NbCoP (Pnma), neutral Nb vacancy, Nb-rich / DFT (r2SCAN) / formation energy 1.95 eV
wurtzite-derived Mg$_2$PN$_3$ / DFT (r2SCAN) / rms displacement at 298 K (Mg, a) 0.067 Å / rms displacement at 298 K (Mg, b) 0.069 Å / rms displacement at 298 K (Mg, c) 0.084 Å / rms displacement at 298 K (P, a) 0.054 Å / rms displacement at 298 K (P, b) 0.051 Å / rms displacement at 298 K (P, c) 0.052 Å
BaSrVS$_4$ (P2$_1$/m) / hybrid DFT (HSE06) / calculated band gap 1.44 eV
hexagonal MnBi(10$\bar{1}$0) covered by orthorhombic NiSi(001) / r²SCAN+rVV10 / work of separation 1.77 J/m² / shortest distance across 2.50 Å / contact potential 0.166 eV